Calculated properties

With PBEsol, Reuss's bound at 300 K, we obtain for ThNiSi₂ [Cmcm, orthorhombic] a Reuss-averaged bulk modulus at 300 K (PBEsol) of 142 GPa.

Calculations on TiCuAl [I4mm] with PET-OMat-S (machine-learned potential) yield a G_Hill of 60.35 GPa, a VRH Young's modulus of 155.5 GPa, a c11 of 168.0 GPa, a c12 of 92.21 GPa, a c13 of 105.4 GPa and a c33 of 162.1 GPa.

With anisotropic Eliashberg theory in PBEsol, we obtain for TaSiP [P4/nmm, tetragonal] a superconducting critical temperature Tc (anisotropic Migdal–Eliashberg) of 0.0 K.

Calculations on Mg(BrO₃)₂ [P3̄, trigonal] with HSE06 yield a calculated energy gap of 5.49 eV.